r²SCAN predicts that the (0001) surface plane of Mg$_{4}$In$_{3}$ in P6$_{3}$/m, No. 176 (film thickness 5.3 Å) has a surface energy of 0.50 J/m².

RPBE predicts that CrOCl in Pmmn, No. 59 (remark: it relaxed far from the starting structure; from a calculation that gave no moduli) has an elastic constant C11 of 131 GPa, an elastic constant C12 of 26.1 GPa, an elastic constant C13 of 0.9 GPa, an elastic constant C33 of 2.7 GPa, an elastic constant C44 of 0.2 GPa and an elastic constant C66 of 44.5 GPa.

r²SCAN gives the (110) surface plane of ordered Hf$_{0.25}$Ti$_{0.75}$N in Cmmm, No. 65 (half a plane of HfTi termination above 2 N) a tensile surface stress averaged over directions of 1.4 N/m.

WC gives PdFeCl$_{4}$ in I-4, No. 82 (moments alternating up-down-up-down) (remark: doubtful) an energy relative to the parallel start of 62.29 meV per Fe atom.

rVV10 gives RhRu in Pm-3m, No. 221 (remark: doubtful; without LO-TO splitting) a top optical phonon of 163 cm⁻¹.

r²SCAN predicts that ScZrAu2Ga2 in P-6m2 has an electrons per atom (filled shells, Ga 4s) of 1.2, a band centre from the Fermi level (filled shells, Ga 4s) of -6.97 eV, an electrons per atom (filled shells, Ga 4p) of 2.6 and a band centre from the Fermi level (filled shells, Ga 4p) of -3.07 eV.

r²SCAN predicts that Ba5Pb3 in I4/mcm has a sunlight absorbed by an opaque piece of 56 %, a daylight through a 10 nm film of 31 %, a width of hyperbolic range of 0.00 eV and a mean interband ε2 from 800 to 2500 nm of 12.

r²SCAN gives SrZnGa$_{3}$ in I4mm, No. 107 a plasma frequency of 5.74 eV, a rms Fermi velocity of 9.28 ×10⁵ m/s, a resistivity times mean free path of 14.7 ×10⁻¹⁶ Ω m², a lowest plasma frequency of 4.13 eV, a highest plasma frequency of 6.40 eV and a resistivity times mean free path along best axis of 12.5 ×10⁻¹⁶ Ω m².